compound  symmetry  system  functional  remark  result
La8NiRh2C  P2/m  -  r²SCAN  -  density of states at the Fermi level 1.10 per eV per atom
AlGaCu2Zr2  P-6m2  -  MACE-MPA-0 (machine-learned potential)  -  enthalpy of formation -0.43 eV atom⁻¹
Ni12Cu3Zn  P4/mmm  -  r²SCAN  -  magnetization M 0.41 μ_B/atom
Nb2CP MAX phase  -  -  r²SCAN  metallic, and in good metals electrons carry most of the heat  Wiedemann–Franz estimate of κ_e at T = 300 K 40 W/(m K); bulk modulus divided by modulus of rigidity 1.58; v_l 7.86 km s⁻¹; S-wave velocity V_S 4.60 km s⁻¹; Debye sound velocity v_D 5.10 km s⁻¹; Debye temperature θ_D 635 K; minimal lattice thermal conductivity (k_min) 1.7 W/(m K)
Tl5Te2Cl  I4/mcm  -  r²SCAN+rVV10  -  in-plane (ab) electron effective mass 0.28 m_0; m_e*[001] 0.24 m_0
PaLiBr6  C2  -  r²SCAN+rVV10  -  mean atomic volume 31.4 Å^3/atom
Er2Ru3Ge5  Ibam  -  r²SCAN  -  bulk modulus 152 GPa
NiCoTe2O6  C2  absolute temperature 600 K  r²SCAN+U  -  phonon thermal conductivity along the a axis 1.8 W/(m K); LTC along the b-axis 0.93 W/(m K); κ_L along c 1.4 W/(m K)